Computed values

Cu2CdGeTeS3 [Cm] by r²SCAN+rVV10 → M_tot 0.00 μB per formula unit
LiTiO(PO4) [Pna21] by DFT (r2SCAN) → magnetic moment 0.00 μB/formula unit
AuBF4 [Cmcm] by DFT (r2SCAN) → total magnetic moment per formula unit 0.00 μ_B
Fe5Si3 [Im-3m] by DFT (LDA) → net magnetic moment 3.51 μB per formula unit